DFT results

1. orthorhombic PdTiZr (Cmcm): LAK (remark: doubtful: it includes the strain energy of another functional's geometry) alloy formation enthalpy from the I4/mmm parent compounds Zr$_{2}$Pd and Ti$_{2}$Pd 40.62 meV per atom